[r2SCAN+rVV10] Y3Sb2Se (Immm, no. 71): formation energy from the elements = -1.6 eV per atom
[DFT-LDA] CoAgAl2 (Fm-3m, no. 225) (remark: doubtful: it includes the strain energy of another functional's geometry): formation energy from the elements = -0.2 eV per atom
[r²SCAN] Cu3Zn2O5 (P42/mmc, no. 131): formation energy from the elements = -1.1 eV per atom
[AM05] RbCd4P2As (R-3m, no. 166) (remark: doubtful: it includes the strain energy of another functional's geometry): formation energy from the elements = -0.2 eV per atom
[r²SCAN] Y6Al2O (Fm-3m, no. 225): formation energy from the elements = -0.9 eV per atom
[r2SCAN+rVV10] RbKSi6As6 (Cm, no. 8): formation energy from the elements = -0.3 eV per atom
[r²SCAN] TiPtAu (I4mm, no. 107): formation energy from the elements = -0.8 eV per atom
[r2SCAN+rVV10] Na2Mg(SO3)2·2H2O (P-1, no. 2): formation energy from the elements = -1.7 eV per atom
[r2SCAN+rVV10] K3Sn2Br7 (I4/mmm): formation energy from the elements = -1.3 eV per atom
[r2SCAN+rVV10] MoTeSe (P63mc, no. 186): formation energy from the elements = -0.5 eV per atom
[PET-MAD-S 1.6 (machine-learned potential)] Sc2As (P-62m): formation energy from the elements = -1.1 eV per atom
[RPA@r2SCAN] MoP2 (C2/m, no. 12): formation energy from the elements = -0.5 eV per atom
[r2SCAN+U+rVV10] Cs2SrCrI6 (C2/m, no. 12): formation energy from the elements = -1.5 eV per atom
[r2SCAN+rVV10] CsCdGaBr4 (P21/m, no. 11): formation energy from the elements = -1.2 eV per atom
[r2SCAN+rVV10] (C6H10N2)Cl2 (P-1, no. 2): formation energy from the elements = -0.3 eV per atom
[r²SCAN] Al4Se3S2 (C2/m, no. 12): formation energy from the elements = -0.8 eV per atom